Computed values

r²SCAN predicts that monoclinic Ti<sub>4</sub>Ta<sub>4</sub>Mo<sub>3</sub> in No. 12 has a cell volume per atom of 16.9 Å3/atom.
r2SCAN+U gives monoclinic Ca<sub>2</sub>CrVO<sub>7</sub> in No. 8 a second-order elastic constant C<sub>46</sub> of 16.3 GPa.
r²SCAN predicts that monoclinic Pd<sub>4</sub>Ag<sub>2</sub>Au<sub>3</sub> in No. 12 has a principal EFG component V<sub>zz</sub> at the Ag site of -1.35 ×10²¹ V/m² and an EFG asymmetry parameter η at the Ag site of 0.36.
r²SCAN predicts that InBF4 in Pmn21 has a linear pressure coefficient of E<sub>g</sub> of -101 meV/GPa, a theoretical volumetric deformation potential of the energy gap of 1.10 eV, a theoretical change in the smallest direct energy gap per unit volumetric strain of 2.06 eV and a bulk modulus under hydrostatic loading of 10.9 GPa.
r²SCAN predicts that the (001) facet of monoclinic LaMg<sub>11</sub>Ag in No. 12 (LaMg<sub>2</sub>-terminated, with 2 Mg beneath) has a vacuum work function of 3.30 eV.
r2SCAN+rVV10 gives amorphous (Al<sub>2</sub>O<sub>3</sub>)<sub>0.361</sub>(HfO<sub>2</sub>)<sub>0.395</sub>(SiO<sub>2</sub>)<sub>0.245</sub> (remark: a learned potential made the glass; this method failed its lab check; its conductivities tend to be low) a κ<sub>AF</sub> at 300 K of 0.907 W/m-K and a thermal diffusivity a (T = 300 K) of 0.387 mm²/s.
GGA-PBEsol predicts that Ti5VAl2C4 in P3m1 has a C33 of 319.5 GPa, a C44 of 138.1 GPa, a ν<sub>VRH</sub> of 0.187, a longitudinal acoustic velocity (polycrystalline average) of 8.929 km s⁻¹, a transverse elastic wave velocity in the polycrystal of 5.539 km s⁻¹ and a Debye temperature from elastic constants of 791.6 K.
vdW-DF-cx gives SrNiCu4 in P-6m2 a N(E) within ~0.2 eV of E<sub>F</sub> of 0.329 states/eV per atom.
r2SCAN+rVV10 gives monoclinic Sr<sub>2</sub>Zn<sub>2</sub>Sb<sub>3</sub> in No. 12 an energy separation between the two highest valence bands of 0.33 eV.
r2SCAN+rVV10 predicts that Cs2BaCd2S4 in C2/m has a hole effective mass along c of 1.2 m_e, a hole effective mass along the b axis of 1.5 m_e and a hole effective mass perpendicular to the bc plane of 22 m_e.
r2SCAN+U shifted to the HSE06 gap gives Cs2Cu3NiF10 in P-1 a n<sub>∞</sub> of 1.53, an optical permittivity ε<sub>opt</sub> of 2.35, a refractive index at 589 nm of 1.55, a zero-frequency electronic birefringence Δn(0) of 0.059, a double refraction for 589 nm light of 0.072 and an Abbe value of 46.
r2SCAN+U predicts that orthorhombic Ti<sub>2</sub>O<sub>3</sub>F in No. 31 has a DOS(E<sub>F</sub>) of 0.24 per eV per atom.
r²SCAN predicts that the (101) facet of tetragonal Mn<sub>3</sub>Al<sub>5</sub> in No. 139 (terminated by half a layer of Al, with Al and Mn beneath) has a mean of the two principal surface stresses (tension positive) of 1.6 N/m.
r²SCAN gives tetragonal ordered YNi<sub>2</sub>Ge<sub>0.5</sub>Si<sub>1.5</sub> in No. 115 an interband imaginary permittivity ε″ at 0.5 eV of 57, an interband imaginary permittivity ε″ at 0.75 eV of 34, an interband imaginary permittivity ε″ at 1 eV of 26, an interband imaginary permittivity ε″ at 1.25 eV of 18, an interband imaginary permittivity ε″ at 1.5 eV of 14 and an interband imaginary permittivity ε″ at 2 eV of 13.
r²SCAN gives tetragonal ScZn<sub>8</sub> in No. 139 a d<sub>NN</sub>(Zn–Zn) of 2.61 Å and a minimum scandium–zinc bond distance d<sub>min</sub> of 2.81 Å.
PET-OMAD-S (machine-learned potential) predicts that tetragonal ordered Hg<sub>0.8</sub>Cd<sub>0.2</sub>Te in No. 119 has a formation energy per atom of -0.18 eV/atom.